| crystal | space group | theory | compression modulus [GPa] |
|---|---|---|---|
| Cu$_2$Mn$_3$O$_8$ | No. 12 | r²SCAN | 161 |